DFT results

formula & symmetry & theory & result \\
\hline
HfAl2Mn3 & P4/mmm & r2SCAN & unit cell volume 92.40 Å³; number of formula units Z 1 \\
M'-type yttrium tantalate & - & MACE-MPA-0 (machine-learned potential) & unit cell volume (12 atoms) 152.8 Å³; volume per atom 12.73 Å³ \\
orthorhombic Na₂CuSiS₂Se₂ & Fmm2, orthorhombic & HSE06 & unit cell volume 762.2 Å³; number of atoms in the cell 32 \\
SnGeO4 & I41/a & rigid-ion Morse (force field) & unit cell volume 261.2 Å³; number of formula units Z 4; volume per atom 10.88 Å³ \\
orthorhombic Cs₂Ru₄As₃P & Amm2, orthorhombic & SevenNet-0 (machine-learned potential) & unit cell volume 492.4 Å³; number of formula units Z 2 \\
cubic TiMn₂Al & Fm-3m, cubic & SevenNet-0 (machine-learned potential) & unit cell volume (16 atoms) 211.3 Å³ \\
MgCdS2 & P-4m2 & r2SCAN & unit cell volume 192.0 Å³; number of formula units Z 2 \\
monoclinic C₈H₄O₆U & C2/c, monoclinic & r2SCAN+rVV10 & unit cell volume 864.1 Å³; number of atoms in the cell 76 \\
HfV2O7 & Pa-3 & r2SCAN+U+rVV10 & unit cell volume (40 atoms) 692.4 Å³ \\
orthorhombic Zr₂CoNiGe₂ & Pmc2₁, orthorhombic & PET-OMat-S (machine-learned potential) & unit cell volume (Z = 2) 188.3 Å³ \\
Nb6AsP5 & C2 & CHGNet 0.3.0 (machine-learned potential) & unit cell volume (Z = 2) 394.3 Å³; volume per atom 16.43 Å³ \\
roquesite (copper indium sulfide) & - & PET-OMAD-S+D3(BJ) (machine-learned potential) & unit cell volume 322.2 Å³; number of atoms in the cell 16 \\
orthorhombic CaYIr₂Ga & Imm2, orthorhombic & r2SCAN & unit cell volume 201.6 Å³; number of formula units Z 2; volume per atom 20.16 Å³ \\
monoclinic As₂Te₃ (arsenic tritelluride) & C2/m, monoclinic & PET-OMat-S+D3(BJ) (machine-learned potential) & unit cell volume (20 atoms) 551.0 Å³ \\
rhombohedral Hg₇Se₂Te₅ & R3m, rhombohedral & PBE & unit cell volume (hexagonal axes, 42 atoms) 1475 Å³; volume per atom 35.13 Å³ \\
orthorhombic Sr₂Co₂O₅ & Ima2, orthorhombic & revPBE & unit cell volume 493.2 Å³; number of atoms in the cell 36; volume per atom 13.70 Å³ \\